[DFT-r2SCAN] SnPt3Te8 in P2/m, no. 10, (010)-plane biaxial strain: -1.5%: longest Sn bond length in the first coordination shell = 2.940 Å, strain perpendicular to the (010) plane = 0.759 %